DFT results

KPbBiTeO6 (space group P2) / DFT (r2SCAN) / shear modulus μ: 31 GPa / E-modulus: 85 GPa
WBeB (tungsten beryllium boride) (space group P-62m) / DFT (r2SCAN) / shear modulus μ: 140.9 GPa / E-modulus: 363 GPa
dicesium trisulfide (space group Cmc2_1) / r2SCAN+rVV10 / shear modulus μ: 7 GPa / E-modulus: 19 GPa
SrFe2(SO3)4 (space group P2/m) / r2SCAN+U / shear modulus μ: 31.9 GPa / E-modulus: 80.4 GPa / Poisson's ratio: 0.26 / calculated density: 3.30 g/cm3 / bulk modulus: 51.8 GPa / elastic anisotropy index Aᵁ: 1.4